| Formula | Symmetry | Method | Debye temperature Θ_D from the average sound velocity [K] |
|---|---|---|---|
| MgPd2Ag | P4/mmm | optB88-vdW | 273.0 |
| MgHfZrPd | P4mm | PBEsol | 284.6 |